First-principles data

We ran r2SCAN meta-GGA on stannic pyrophosphate in No. 14 and found that its calculated least direct gap slope with log volume is -5.02 eV and its hydrostatic bulk modulus is 42.6 GPa.

We ran r2SCAN+U on V3BO6 in No. 62 and found that its calculated least direct gap slope with log volume is 2.37 eV, its log moment slope with log volume is 0.17 and its hydrostatic bulk modulus is 199 GPa.